DFT results

## Au6GaSnSr2 (Pmmn, no. 59)
DFT (r2SCAN) results
plasma frequency ωp: 3.96 eV
vF,rms: 6.73 ×10⁵ m/s
product of electrical resistivity ρ and carrier mean free path λ: 23.2 ×10⁻¹⁶ Ω m²
min. plasma freq.: 3.42 eV
maximum Drude plasma frequency: 4.63 eV
figure of merit ρλ along the optimal transport axis: 18.7 ×10⁻¹⁶ Ω m²

## GeS3Se2Y6 (C2/m, no. 12)
DFT (r2SCAN) results
partial DOS of Y 4d states at EF per eV and Y atom: 0.59
partial DOS of Ge 4s states at EF per eV and Ge atom: 0.003
partial DOS of Ge 4p states at EF per eV and Ge atom: 0.13
partial DOS of Se 4p states at EF per eV and Se atom: 0.072
partial DOS of S 3p states at EF per eV and S atom: 0.053

## BiFe2Pd9 (I4/mmm, no. 139), at a pressure of 10 GPa
DFT-PBEsol results
remark: not the ground state
average volume per atom: 14 Å³/atom

## AlGa5Sc4 (P4/m, no. 83)
DFT (r2SCAN) results
heat of formation: -0.7 eV/atom

## Zr3NiAl3Si2 (P-62m)
DFT (r2SCAN) results
elastic tensor component C11: 216 GPa
elastic tensor component C12: 104 GPa
elastic tensor component C13: 95.0 GPa
elastic tensor component C33: 233 GPa
elastic tensor component C44: 116 GPa

## Au2GaGe (R3m, no. 160)
DFT (r2SCAN) results
absorption cross section per unit volume of a small sphere in water from 400 to 700 nm: 9.5 μm²/μm³
absorption cross section per unit volume of a small sphere in water from 700 to 1350 nm: 1.9 μm²/μm³

## YNbRh2Bi2 (Pmn21), at 300 K
DFT (r2SCAN) results
intragrain lattice thermal conductivity along a for a grain size of 100 nm: 3.7 W/mK
b-axis κph within one 100 nm crystallite: 2.9 W/mK
phonon thermal conductivity in the c direction inside one 100 nm grain: 3.7 W/mK

## Bi6Ca8Sr (R-3, no. 148)
r2SCAN+rVV10 results
principal EFG component Vzz at the Sr site: 1.03 ×10²¹ V/m²
EFG asymmetry parameter η at the Sr site: 0.00
magnitude of e²qQ/h at the Sr site: 7.58 MHz
highest nuclear quadrupole resonance frequency of strontium: 1.26 MHz
principal EFG component Vzz at the Bi site: 7.12 ×10²¹ V/m²
EFG asymmetry parameter η at the Bi site: 0.85

## amorphous Zn65In25Sn10 oxide
r2SCAN+rVV10 results
remark: a learned potential made the glass
average Born effective charge of In: 3.22 e
average Born effective charge of O: -2.10 e
average Born effective charge of Sn: 3.91 e
average Born effective charge of Zn: 2.12 e

## AlPt3Ti2 (Cmmm, no. 65)
DFT (r2SCAN) results
calculated band gap: 0.0 eV

## TiP2S6 (Fdd2)
DFT (r2SCAN) results
electron Fröhlich parameter αe: 2.33
electron-polaron binding energy Eb: 103 meV
hole Fröhlich parameter αh: 1.73
polaronic binding energy of a hole: 76 meV

## Ag2Al6CoRu (P3m1, no. 156), (10-10) in-plane biaxial strain of -2.4%
DFT (LDA) results
N(E) within ~0.2 eV of EF: 0.350 states/eV per atom

## GaGd2Ge (Amm2, no. 38)
DFT (r2SCAN) results
closest Ga–Ge contact distance: 2.59 Å
closest Gd–Ga contact distance: 3.05 Å
closest Gd–Ge contact distance: 3.05 Å

## Ca2Cu2HfS5 (C2/m, no. 12)
DFT (r2SCAN) results
elastic tensor component C44: 27.5 GPa
elastic tensor component C55: 26.6 GPa
elastic tensor component C66: 43.9 GPa
elastic tensor component C15: -0.1 GPa
elastic tensor component C25: 0.8 GPa
elastic tensor component C35: -12.6 GPa

## Au4Ge3PdSr2 (P-4m2, no. 115)
DFT (r2SCAN) results
closest Au–Ge contact distance: 2.50 Å
closest Pd–Au contact distance: 2.69 Å
closest Sr–Au contact distance: 3.36 Å

## NiPt7 (Fm-3m, no. 225), (001) in-plane biaxial strain of +1%
PBEsol+DMFT results
largest persistent d-electron local moment in the paramagnet: 0.806 μ_B
largest equal-time local magnetic moment of any d shell: 1.058 μ_B

## Y3Co2Si2 (Pbcm)
DFT (r2SCAN) results
largest sphere-integrated spin magnetic moment: 0.31 μ_B
ΔE (lowest non-altermagnetic order minus lowest altermagnetic order): -6.0 meV per magnetic atom

## La5O12Ta2 (C2/m, no. 12)
DFT (r2SCAN) results
relative change in cell parameter a (%) for a relative volume change of 1%: 0.28
Δb/b (%) per 1% ΔV/V: 0.34
Δc/c (%) per 1% ΔV/V: 0.39

## AgGa3Pd (C2/m, no. 12)
DFT (r2SCAN) results
ε2 at 0.5 eV excluding the intraband (Drude) term: 82
ε2 at 0.75 eV excluding the intraband (Drude) term: 61
ε2 at 1 eV excluding the intraband (Drude) term: 49
ε2 at 1.25 eV excluding the intraband (Drude) term: 41
ε2 at 1.5 eV excluding the intraband (Drude) term: 35
ε2 at 2 eV excluding the intraband (Drude) term: 24

## Mg2AgSn (P4/mmm)
DFT (r2SCAN) results
unscreened free-carrier plasma energy ħω_p: 7.43 eV
first (lowest) plasmon energy: 12.36 eV
LSPR quality factor −ε′/ε″ (λ = 633 nm): 0.29
absorptance averaged over the solar spectrum in the opaque limit: 28 %
daylight transmission at 10 nm thickness: 15 %
width of the hyperbolic frequency range: 0.00 eV

## SrSn2Te3 (Pmc21)
r2SCAN+rVV10 results
energy above hull (E_hull): 83 meV atom⁻¹
cohesive energy Ec: 3.52 eV/atom
density: 5.84 g/cm³
formation enthalpy with spin-orbit coupling: -0.775 eV/atom

## Ba2CuIr (R3m, no. 160)
r2SCAN+rVV10 results
remark: metallic, and in good metals electrons carry most of the heat
κe at room temperature (Wiedemann–Franz, r2SCAN): 34 W/mK
Pugh's ductility index (B/G): 3.28
longitudinal sound velocity: 2.33 km/s
transverse speed of sound: 1.09 km/s
mean sound velocity vm: 1.22 km/s
Debye temperature θD: 112 K
κph,min: 0.24 W/mK

## AsGa4In2NP4 (P1, no. 1), (100) in-plane biaxial strain of +0.5%
PET-OMAD-S+D3(BJ) (machine-learned potential) results
average volume per atom: 20 Å³/atom

## AsRb3Se4 (Pnma, no. 62), (010) slab
DFT (r2SCAN) results
surface ionisation energy: 4.1 eV